{"formula": "La3YTe6", "sg": "R-3", "xc": "r2SCAN+rVV10", "cell volume (hexagonal axes, Z = 6) [Å³]": 2221}
{"formula": "CuV4O11", "sg": "Cm, No. 8", "xc": "r2SCAN+U", "cell volume [Å³]": 369.0, "number of atoms in the cell": 32}
{"formula": "Sn4S2Se5Te", "sg": "P3m1, No. 156", "xc": "rev-vdW-DF2", "cell volume [Å³]": 313.1, "number of atoms in the cell": 12, "volume per atom [Å³]": 26.09}
{"formula": "Ba3RhZn2", "sg": "Cmcm, No. 63", "xc": "DFT (r2SCAN)", "cell volume [Å³]": 812.9, "number of formula units Z": 4}
{"formula": "B2 FeSi", "xc": "DFT-PBEsol", "cell volume [Å³]": 20.42, "number of atoms in the cell": 2}
{"formula": "NiTl6", "sg": "P4/mmm, No. 123", "xc": "hybrid DFT (HSE06)", "cell volume (7 atoms) [Å³]": 187.0, "volume per atom [Å³]": 26.71}
{"formula": "MgY2Pd3", "sg": "P4/mmm", "xc": "MACE-MPA-0 (machine-learned potential)", "cell volume [Å³]": 120.1, "number of formula units Z": 1, "volume per atom [Å³]": 20.02}
{"formula": "Ge3Si", "sg": "P-4m2, No. 115", "xc": "vdW-DF-cx", "cell volume [Å³]": 90.44, "number of atoms in the cell": 4}
{"formula": "CdAlAsSe", "sg": "R3m, No. 160", "xc": "DFT (r2SCAN)", "cell volume (hexagonal axes) [Å³]": 304.1, "number of formula units Z": 3, "volume per atom [Å³]": 25.34}
{"formula": "Ru4GeSi", "sg": "P4/mmm, No. 123", "xc": "DFT (r2SCAN)", "cell volume [Å³]": 90.32, "number of formula units Z": 1, "volume per atom [Å³]": 15.05}
{"formula": "W2Si3As3SeS3", "sg": "R3, No. 146", "xc": "r2SCAN+D4", "cell volume (hexagonal axes) [Å³]": 1557, "number of formula units Z": 6}
{"formula": "Mg2SiGeO6", "sg": "Cm, No. 8", "xc": "rigid-ion Morse (force field)", "cell volume (20 atoms) [Å³]": 197.9}
{"formula": "YCu", "sg": "Cmcm", "xc": "DFT (r2SCAN)", "cell volume (8 atoms) [Å³]": 172.3}
{"formula": "Si3Ge5", "sg": "P-43m, No. 215", "xc": "GFN1-xTB (tight binding)", "cell volume [Å³]": 187.4, "number of atoms in the cell": 8, "volume per atom [Å³]": 23.42}
{"formula": "cooperite (PtS)", "xc": "vdW-DF2", "cell volume (Z = 2) [Å³]": 83.85}
{"formula": "LiCoF4", "sg": "P21/c, No. 14", "xc": "r2SCAN+U", "cell volume (12 atoms) [Å³]": 121.8}
{"formula": "ZrNb2N", "sg": "P4/nmm, No. 129", "xc": "PET-OMAD-S (machine-learned potential)", "cell volume [Å³]": 119.7, "number of atoms in the cell": 8}
{"formula": "Sr2FeH6", "sg": "Fm-3m, No. 225", "xc": "DFT (r2SCAN)", "cell volume [Å³]": 405.7, "number of formula units Z": 4}
{"formula": "Ca3Hg3As2Sb", "sg": "P-62m, No. 189", "xc": "DFT (r2SCAN)", "cell volume [Å³]": 231.0, "number of atoms in the cell": 9}
{"formula": "Pt2ZnB", "sg": "Imma, No. 74", "xc": "HSE12s", "cell volume [Å³]": 224.4, "number of formula units Z": 4}
{"formula": "Hf2Cr3Mn", "sg": "R-3m, No. 166", "xc": "PET-OMat-S (machine-learned potential)", "cell volume (hexagonal axes, 18 atoms) [Å³]": 263.2, "volume per atom [Å³]": 14.62}
{"formula": "Ge3C", "sg": "R-3m, No. 166", "xc": "PET-OMat-S (machine-learned potential)", "cell volume (hexagonal axes) [Å³]": 432.3, "number of formula units Z": 6}
{"formula": "CsPdSi", "sg": "C2/m, No. 12", "xc": "r2SCAN+rVV10", "cell volume [Å³]": 343.9, "number of formula units Z": 4}
{"formula": "In3N2As", "sg": "I-4m2, No. 119", "xc": "MACE-MPA-0 (machine-learned potential)", "cell volume [Å³]": 238.1, "number of formula units Z": 2}